Calculated properties

| Formula | Space group | Case | Method | γ [mJ/(mol K²)] |
|---|---|---|---|---|
| rhombohedral Ta<sub>12</sub>Cr | R-3m, rhombohedral | (10-11) surface, 4.6 Å film | PBEsol+DMFT | 45.12 |
| MgPt2Ni | C2/m | - | PBEsol+DMFT | 16.404 |